First-principles data

[r2SCAN+rVV10] GaSrSiH [P3m1]: unit cell volume = 73.96 Å³, number of atoms in the cell = 4
[DFT (LDA)] SnTeSe [Pmn2₁]: volume of the unit cell = 175.0 Å³, number of atoms in the cell = 6, volume per atom = 29.17 Å³
[GFN1-xTB (tight binding)] Al₂InP₂As [I4̄m2]: volume of the conventional unit cell (12 atoms) = 274.4 Å³, volume per atom = 22.87 Å³
[optPBE-vdW] In₂Au₂Co [P3m1]: unit cell volume (Z = 1) = 99.74 Å³, volume per atom = 19.95 Å³
[DFT-PBE] SnZnN₂ [R3̄m]: cell volume V (hexagonal axes, Z = 3) = 139.3 Å³
[PET-OMat-S (machine-learned potential)] Ba2Al7Sn [P-4m2]: unit cell volume = 248.3 Å³, number of formula units Z = 1
[PET-OMAD-S+D3(BJ) (machine-learned potential)] AlInCuLiS₄ [I4̄]: unit cell volume = 308.4 Å³, number of formula units Z = 2, volume per atom = 19.27 Å³
[DFT-r2SCAN] MnGeO4 [P4/m]: unit cell volume (Z = 8) = 541.0 Å³, volume per atom = 11.27 Å³